| formula | space group | functional | result |
|---|---|---|---|
| Mg2ZnO3 | No. 164 | DFT-r2SCAN | unit cell volume (6 atoms) 56.64 Å³; volume per atom 9.440 Å³ |
| Ti2TcPd5 | No. 47 | DFT-r2SCAN | unit cell volume (8 atoms) 117.9 Å³; volume per atom 14.74 Å³ |
| InGa2Sb3 | No. 156 | PET-OMat-S (machine-learned potential) | unit cell volume (Z = 2) 386.9 Å³ |
| PdCuIn4 | No. 97 | MACE-MPA-0 (machine-learned potential) | unit-cell volume 245.9 Å³; number of atoms in the cell 12 |
| ZrNb2C2 | C2/c | DFT-r2SCAN | volume of the conventional unit cell 277.6 Å³; number of formula units Z 4 |
| Na3BeH5 | No. 140 | DFT-r2SCAN | unit cell volume (Z = 4) 393.8 Å³ |
| Ta2CN | P4/mmm | DFT-PBE | cell volume V (4 atoms) 43.30 Å³ |
| ScTaPt2 | No. 38 | DFT-PBEsol | unit-cell volume (8 atoms) 134.2 Å³; volume per atom 16.78 Å³ |
| HfSnPtS6 | P3m1 | r2SCAN+D3(BJ) | conventional cell volume (Z = 1) 191.3 Å³; volume per atom 21.25 Å³ |
| Cs2Zn3Nb2S9 | P1 | DFT-r2SCAN | cell volume (16 atoms) 468.3 Å³ |
| YCu2Si2 | No. 139 | DFT-r2SCAN | unit cell volume 155.8 Å³; number of atoms in the cell 10 |
| InGaSbAs | No. 156 | MACE-MPA-0 (machine-learned potential) | unit cell volume 120.7 Å³; number of atoms in the cell 4; volume per atom 30.18 Å³ |
| Ba2Sc2O5 | No. 55 | DFT-HSE06 | unit cell volume (Z = 2) 280.4 Å³ |
| Mg3PbS4 | No. 221 | MACE-MPA-0 (machine-learned potential) | cell volume V 165.2 Å³; number of formula units Z 1 |
| ZrZn3 | No. 139 | PET-OMAD-S (machine-learned potential) | volume of the conventional unit cell 255.6 Å³; number of atoms in the cell 16 |
| Na3InCl6 | P63/mcm | r2SCAN+rVV10 | unit-cell volume (20 atoms) 542.2 Å³; volume per atom 27.11 Å³ |